First-principles data

| Crystal | Space group | System | Functional | Result |
|---|---|---|---|---|
| Ni1 Tc9 | Amm2, no. 38 | spin-orbit: if heavy | isotropic Eliashberg theory in r2SCAN | isotropic Eliashberg T_c 12.9 K |
| Mo5 Ta7 | P4/mmm, no. 123 | spin-orbit: if heavy | Eliashberg theory (on r2SCAN's linear response, with PBEsol's spin-orbit correction) | isotropic Eliashberg T_c 0.9 K; anisotropic Migdal–Eliashberg critical temperature T_c (r²SCAN, SOC-corrected where applicable) 1.2 K; electron-phonon coupling constant 0.48; ω_log (r2SCAN, with any SOC correction) 16.0 meV; linear specific heat coefficient γ_el (r2SCAN, incl. any SOC correction) 33.39 mJ/(mol K²); defect-free London length λ_L calculated with r2SCAN, including the spin-orbit correction if any 37 nm |
| ScZr2 | P63/mmc | spin-orbit: if heavy | isotropic Eliashberg theory in r2SCAN | isotropic Eliashberg T_c 9.2 K |